With r²SCAN, we obtain for Sc4Ni5Zn in P4/mmm a volume of 14.8 Å^3/atom.
With HSE06, we obtain for Pd₃AuSn in C2/c, No. 15 an electronic DOS in a window of about ±0.2 eV centered on the Fermi energy of 0.322 states/eV per atom.
With r²SCAN+U, we obtain for Ba₂FeReO₆ in I4/mmm, No. 139 an unscreened plasma frequency of 1.69 eV, a √⟨v_F²⟩ of 2.22 ×10⁵ m/s, a ρ_0 × λ of 41.9 ×10⁻¹⁶ Ω m², a minimum plasma frequency of 1.51 eV, a max. plasma freq. of 2.02 eV and a resistivity × MFP along the best axis of 29.6 ×10⁻¹⁶ Ω m².
Calculations on Cu3VTe4 in P-43m with r²SCANh yield a formation energy of -0.35 eV/atom.
Calculations on Li₃RhH₄ in Cmcm, No. 63 (at T = 300 K) with r²SCAN yield a frequency at 50% cumulative lattice thermal conductivity of 66 cm^-1 and a frequency at 90% cumulative lattice thermal conductivity of 231 cm^-1.
With r²SCAN, we obtain for YSc₂ZnO in P4/mmm, No. 123 a C11 of 193 GPa, a C12 of 62.5 GPa, a C13 of 42.3 GPa, a C33 of 213 GPa, a C44 of 65.1 GPa and a C66 of 83.9 GPa.
Calculations on GaAl5Sb3As3 in P3m1 with PBEsol yield an elastic modulus C44 of 25.85 GPa, a ν (Hill average) of 0.278, a Vickers hardness (empirical model) of 4.699 GPa, an aggregate compressional wave velocity V_P of 4.882 km/s, a speed of sound (shear waves, polycrystal) of 2.708 km/s and a θ_D from the mean sound velocity of 303.5 K.
Calculations on a 2D slab of W₂S₃Se in Pc, No. 7 (N = 2 layers) with LDA (remark: doubtful) yield a CBM depth below vacuum of 3.51 eV.